compound; space group; theory; harmonic phonon heat capacity at 298 K calculated with a machine-learned potential [J/(mol K)]
AlSiNSeF2; Cc; PET-MAD, harmonic, at constant volume, on a structure that the potential relaxed and DFT didn't; 109.8
InNiC; No. 6; PET-MAD, harmonic, at constant volume, on a structure that the potential relaxed and DFT didn't; 55.8
Ag4ZnS3; P21; PET-MAD, harmonic, at constant volume, on a structure that the potential relaxed and DFT didn't; 189.6
CuRhRaH6; No. 176; PET-MAD, harmonic, at constant volume, on a structure that the potential relaxed and DFT didn't; 117.0